Calculated properties

## film of Hf(0001) on Li3Sb(111)
r2SCAN+rVV10 results
shortest distance across the interface: 2.93 Å
interfacial dipole: 2.77 eV

## film of Li(100) on Pd4Se(100), fit 2
r2SCAN+rVV10 results
shortest distance across the interface: 2.36 Å

## film of Ti2AlC(0001) on CaZn2P2(0001)
r2SCAN+rVV10 results
shortest distance across the interface: 2.53 Å
interfacial dipole: 0.909 eV

## film of Ag(100) on Ba2BiSbO6(11-20)
r2SCAN+rVV10 results
shortest distance across the interface: 2.26 Å
interfacial dipole: -0.09 eV

## film of LaNi2(111) on Be(0001)
r2SCAN+rVV10 results
shortest distance across the interface: 2.20 Å

## film of Au(110) on YScO3(001)
r2SCAN+rVV10 results
shortest distance across the interface: 2.17 Å
interfacial dipole: 0.381 eV

## film of Mg(10-10) on La2O2Se(01-11)
r2SCAN+rVV10 results
shortest distance across the interface: 2.02 Å
interfacial dipole: 0.958 eV

## film of NbGa3(001) on B4C(010)
r2SCAN+rVV10 results
shortest distance across the interface: 2.02 Å

## film of Al(111) on HfSe2(0001)
r2SCAN+rVV10 results
shortest distance across the interface: 2.95 Å
interfacial dipole: -0.92 eV

## film of ZrGe2(010) on SrWO4(001)
r2SCAN+rVV10 results
shortest distance across the interface: 2.08 Å
interfacial dipole: 0.119 eV

## film of NbSe2(0001) on FeAs2(010), fit 2
r2SCAN+rVV10 results
shortest distance across the interface: 2.82 Å
interfacial dipole: 0.709 eV

## film of ZnAl2O4(111) on MoSe2(0001)
r2SCAN+rVV10 results
shortest distance across the interface: 2.38 Å

## film of PrCd(110) on BeF2(10-11)
r2SCAN+rVV10 results
shortest distance across the interface: 2.52 Å
interfacial dipole: 0.431 eV

## film of ZrRu(110) on Pb2ZrTiO6(100) [perovskite (110)]
r2SCAN+rVV10 results
shortest distance across the interface: 2.06 Å

## film of V3B4(001) on SiC(110) [F-43m]
r2SCAN+rVV10 results
shortest distance across the interface: 1.93 Å
interfacial dipole: -0.98 eV

## film of Sr(0001) on AuSn(0001)
r2SCAN+rVV10 results
shortest distance across the interface: 3.05 Å

## Immm V3B4(112) on P21/c ZrO2(11-1)
r2SCAN+rVV10 results
shortest distance across the interface: 1.45 Å
interfacial dipole: 0.74 eV

## film of Fe3Al(100) on BaWO4(001)
r2SCAN+rVV10 results
shortest distance across the interface: 1.93 Å
interfacial dipole: 1.31 eV

## film of WSi2(001) on ferroelectric orthorhombic HfO2(100)
r2SCAN+rVV10 results
shortest distance across the interface: 1.72 Å
interfacial dipole: 0.49 eV

## film of In(001) on cubic GeTe(100)
r2SCAN+rVV10 results
shortest distance across the interface: 2.87 Å
interfacial dipole: -0.191 eV

## film of RhTe(10-10) on CaI2(0001)
r2SCAN+rVV10 results
shortest distance across the interface: 3.92 Å
interfacial dipole: 0.187 eV

## P-4m2 Ga2AsP(001) [zincblende (100)] on Cmc21 SrBi2Ta2O9(100)
r2SCAN+rVV10 results
shortest distance across the interface: 1.87 Å

## P63/mmc Ho(10-11) on P213 RuGe(100)
r2SCAN+rVV10 results
shortest distance across the interface: 2.57 Å
interfacial dipole: -1.41 eV

## film of ZrN(100) on CaO2(001), fit 2
r2SCAN+rVV10 results
shortest distance across the interface: 1.89 Å
interfacial dipole: -0.685 eV

## film of Nb3Te4(10-10) on FeAs2(010)
r2SCAN+rVV10 results
shortest distance across the interface: 2.53 Å
interfacial dipole: -1.32 eV

## film of monoclinic MoO2(010) on BaSiO3(001)
r2SCAN+rVV10 results
shortest distance across the interface: 2.02 Å
interfacial dipole: 2.94 eV

## film of Ta2AlC(0001) on ZrMo2O8(001)
r2SCAN+rVV10 results
shortest distance across the interface: 2.00 Å
interfacial dipole: -0.05 eV

## Pm-3n V3Sb(110) on Pnma SrY2O4(001)
r2SCAN+rVV10 results
shortest distance across the interface: 1.85 Å
interfacial dipole: 2.10 eV

## Cmcm Fe3Al2Si4(001) on P21/m ZrSe3(101)
r2SCAN+rVV10 results
shortest distance across the interface: 2.30 Å
interfacial dipole: -1.19 eV

## film of cubic ZnS(100) on CuAlTe2(001)
r2SCAN+rVV10 results
shortest distance across the interface: 2.23 Å

## film of Nb(110) on RbHgF3(110)
r2SCAN+rVV10 results
shortest distance across the interface: 2.19 Å
interfacial dipole: -0.01 eV

## film of CuTe(001) on Zn2V2O7(110)
r2SCAN+rVV10 results
shortest distance across the interface: 3.27 Å
interfacial dipole: -0.45 eV